θ-alumina, Ca interstitial migration, doubly positive by r2SCAN → migration barrier along [0 1 0] 0.92 eV, diffusion barrier in the (0 0 1) plane (upper limit) 2.81 eV, activation barrier for 3D migration (upper bound) 3.22 eV
Cu2CoSnS4 (I-42m), Cu migration by the interstitial mechanism, charge: 1, path: the easiest by HSE06 on a learned potential's paths → barrier height for migration 0.25 eV